Simulation summary

| Formula | Space group | Case | Functional | Remark | Result |
|---|---|---|---|---|---|
| Eu2ZnVO2Se2 | P3m1 | - | r²SCAN | - | volume 20 Å³/atom |
| GaMnF5 | Immm | - | r²SCAN+U | - | conduction-band effective mass 0.51 m_0 |
| Ni2Cu4Al | R3m | -1.6% biaxial strain in the (0001) plane | GGA-PBEsol | - | density of electronic states g(E) within roughly 0.2 eV on either side of the Fermi level 0.623 states/eV per atom; highest spin moment of any atom 0.258 μB; E(ε) − E(0) 6.435 meV atom⁻¹; mean in-plane normal stress in the tension-positive convention -5.788 GPa |
| PdLa2CaO6 | P21/c | hole carriers | HSE06 with spin–orbit coupling | - | highest power factor normalised by the relaxation time at room temperature 12 ×10¹⁰ W/(m K² s); highest power factor normalised by the relaxation time at 600 K 16 ×10¹⁰ W/(m K² s); highest power factor normalised by the relaxation time at 900 K 16 ×10¹⁰ W/(m K² s) |
| MgCa2Li4Si2N6 | C2/m | - | r²SCAN | - | K/G 1.21; speed of sound (longitudinal) 9.00 km/s; speed of sound (transverse waves) 5.65 km/s; vm 6.22 km/s; Debye temperature 841 K; lower limit of lattice thermal conductivity 2.3 W m⁻¹ K⁻¹ |
| Nd3WO9B | P63 | 300 K | r²SCAN | - | κ_lat 2.7 W m⁻¹ K⁻¹; isotope-pure lattice thermal conductivity (LTC) 2.8 W m⁻¹ K⁻¹; polycrystalline lattice thermal conductivity (100 nm grain size) 2.0 W m⁻¹ K⁻¹; phononic thermal diffusivity 1.2 mm²/s; CV/V 2.34 MJ/(m³ K); heat-capacity-weighted phonon–phonon linewidth in per cent of frequency 2.4 |
| Cd2SiAs4 | Pnma | - | r²SCAN | - | bandgap temperature coefficient dE_g/dT at room temperature -0.32 meV/K; band gap ZPR -42 meV; vibrational correction to the energy gap at room temperature including zero-point motion -116 meV; temperature-induced bandgap shift from 0 K to 300 K -74 meV; mean ε∞ 12.70 |
| Ni2NbB2 | Pmmn | - | r²SCAN | - | compression modulus 238 GPa |
| GaIn2Mg4 | Immm | - | r²SCAN | - | magnitude of e²qQ/h at the Ga site 34.0 MHz; maximum gallium nuclear quadrupole resonance (NQR) frequency 17.5 MHz |
| AgCeTeSe | R-3m | - | r²SCAN+rVV10 | - | VBM-referenced center of mass of the occupied Te 5s partial DOS -11.65 eV; tellurium 5p occupation number per atom 4.7; VBM-referenced center of mass of the occupied Te 5p partial DOS -3.10 eV; selenium 4p occupation number per atom 4.5; VBM-referenced center of mass of the occupied Se 4p partial DOS -2.87 eV |
| rutile SnO2 | P42/mnm | Sn vacancy | r²SCAN | v_Sn(0) can rearrange into a lower defect; the host may rearrange around v_Sn(0); the host may rearrange around v_Sn(-1); v_Sn can rearrange into a lower defect | charge-state transition level (0/1-) referenced to the VBM 1.10 eV |
| Ba2CaTeO6 | Fm-3m | N on O's site | r²SCAN with HSE06 band edges | - | N_unpaired (q = +1) 2; N_unpaired (q = 0) 1; N_unpaired (q = -1) 0.00 |
| BiY4Sb3 | Pm-3m | - | r²SCAN+rVV10 | metallic, and in good metals electrons carry most of the heat | K/G 1.60; speed of sound (longitudinal) 4.28 km/s; speed of sound (transverse waves) 2.50 km/s; vm 2.77 km/s; Debye temperature 265 K; lower limit of lattice thermal conductivity 0.53 W m⁻¹ K⁻¹ |
| Sr4NaSb3O12 | P21/c | 300 K | r²SCAN | - | intragrain lattice thermal conductivity along a for a grain size of 100 nm 1.9 W m⁻¹ K⁻¹; b-axis lattice thermal conductivity of a single 100 nm grain 1.9 W m⁻¹ K⁻¹; lattice contribution to the thermal conductivity along c within one grain of size 100 nm 1.9 W m⁻¹ K⁻¹ |
| Y2OCl3 | C2/m | - | r²SCAN+rVV10 | - | shortest Y–O distance 2.20 angstrom; shortest Y–Cl distance 2.70 angstrom |
| AlN glass | - | S dopant on a N site, average over sites, Fermi level at the valence band maximum, referenced to orthorhombic S8 and the N2 molecule | r²SCAN | the same calculation in HSE06 failed its lab check in oxides; a learned potential made the glass | E_f (q = +2) 0.24 eV; E_f (q = +1) -0.05 eV; E_f (q = 0) 2.23 eV; E_f (q = -1) 4.60 eV |
| CuMg3O4 | Cmmm | neutral O vacancy, site 4h at 0.27 0 0.5, O-rich | r²SCAN | - | unrelaxed E_form 5.18 eV; Δμ_tot 2 μB |
| ZnBaPF | P4/nmm | neutral Zn vacancy, Zn-rich chemical potentials | r²SCAN | - | unrelaxed E_form 2.56 eV; Δμ_tot 0.0 μB |
| SnZr2 | Pnma | neutral Zr vacancy (site 1 of 2), supercell size: 24 atoms | HSE | - | density of electronic states g(E) within roughly 0.4 eV on either side of the Fermi level 0.645 states/eV per atom |
| AuPd6Sr2Sb | C2/m | - | r²SCAN | - | volume 22 Å³/atom |
| SnPtSe | Pca21 | - | r²SCAN with spin–orbit coupling | The undoped crystal's own electrons and holes change the coefficient by 10 μV/K or more up to 10¹⁹ per cm³ at 600 K and up to 10²⁰ at 900 K, and the second set's often at heavier doping and lower temperature too. Those values, of which some even have their sign reversed, hang on the gap, and on giving electrons and holes the same relaxation time. r2SCAN usually makes a gap too narrow. HSE06 gives these bands a gap of 0.67 eV | conductivity-to-relaxation-time ratio (undoped, c direction, 300 K) 0.00046 ×10¹⁸ per Ω m s; conductivity-to-relaxation-time ratio (undoped, c direction, 600 K) 0.13 ×10¹⁸ per Ω m s; conductivity-to-relaxation-time ratio (undoped, c direction, 900 K) 1.1 ×10¹⁸ per Ω m s |
| K2Fe4Cm2O11 | Cmmm | - | r²SCAN+U | - | magnitude of the Fe spin magnetic moment with spin-orbit coupling 3.63 μB; abs(ms) on Cm (SOC) 6.24 μB |
| WV2 | P-3m1 | - | r²SCAN | - | total magnon bandwidth W_mag 103 meV |
| Rh2Ba6As | C2/m | - | r²SCAN+rVV10 | - | elastic constant C46 -7.6 GPa |
| Fm-3m VN(100) on P-4m2 InGaSb2(001) [zincblende (100)] | - | - | r²SCAN+rVV10 | this method failed a lab check: work of separation | work of separation (WoS) 0.65 J/m² |
| Sn2O5S | P-421c | Sb dopant on a Sn site, Wyck. 8e, frac. coords [0.01, 0.16, 0.13] | r²SCAN with HSE06 band edges | further charges may be stable | ZPL for capture of a valence-band hole (initial charge state -1) 2.95 eV; relaxation energy for hole capture in charge state -1 1.57 eV; mean energy of the phonons coupled to hole capture by a centre of charge -1 39 meV; classical barrier for nonradiative hole capture in charge state -1 0.30 eV; photoluminescence peak energy for radiative recombination of a valence-band hole with the defect in charge state -1 1.38 eV; emission bandwidth at room temperature for hole capture by a center of charge -1 0.73 eV |
| Sn3InSe6 | P21/m | - | r²SCAN+rVV10 | - | zz component of the In electric-field-gradient tensor in its principal axis system -5.05 ×10²¹ V/m²; EFG asymmetry parameter η at the In site 0.53; magnitude of e²qQ/h at the In site 94.2 MHz; maximum indium nuclear quadrupole resonance (NQR) frequency 15.3 MHz |
| VMn2O5 | C2/c | 600 K | r²SCAN+U | - | frequency below which phonons contribute 50% of κL in 100 nm grains 99 cm⁻¹; frequency below which phonons contribute 90% of κL in 100 nm grains 370 cm⁻¹ |
| RuW2Ta3 | P4/mmm | - | r²SCAN | - | interband ε2 at 0.5 eV 60; interband ε2 at 0.75 eV 47; interband ε2 at 1 eV 50; interband ε2 at 1.25 eV 35; interband ε2 at 1.5 eV 30; interband ε2 at 2 eV 29 |
| MnAlPb | P4/nmm | - | PET-OMat-S (machine-learned potential) | - | elastic constant C44 39.88 GPa; Poisson's ratio νH in the Hill approximation 0.202; polycrystalline longitudinal sound velocity 3.266 km/s; polycrystalline transverse sound velocity 1.996 km/s; ΘD (elastic) 243.6 K |
| SnPrLi | P63mc | - | r²SCAN | - | unscreened free-carrier plasma energy ħω_p 1.63 eV; lowest bare plasma energy over all polarisations 1.44 eV; position of the lowest plasmon resonance 12.35 eV; opaque-surface solar absorptance α_sol 54 %; fraction of daylight transmitted by a 10-nm-thick film 33 %; width of the hyperbolic frequency range 0.00 eV |
| Sn4La3Sr2 | P21/c | recoil-free γ-ray resonance absorption by tin-119 | r²SCAN | - | average isomer shift relative to CaSnO3 or SnO2 1.93 mm/s |